Calculated properties

crystal; symmetry; theory; result
Ni2Cu; I4/mmm; DFT (r2SCAN); "interband ε2 at 0.5 eV 97; interband ε2 at 0.75 eV 98; interband ε2 at 1 eV 56; interband ε2 at 1.25 eV 40; interband ε2 at 1.5 eV 30; interband ε2 at 2 eV 18"
ScTaRu2; Fm-3m; DFT (r2SCAN); "interband ε2 at 3 eV 23; interband ε2 at 5 eV 14"
CaIn2Ga2; I4/mmm; DFT (r2SCAN); "interband ε2 at 3 eV 22; interband ε2 at 5 eV 4.2"
Ca2SnBi5; Cmmm; r2SCAN+rVV10; "interband ε2 at 3 eV 8.3; interband ε2 at 5 eV 5.3"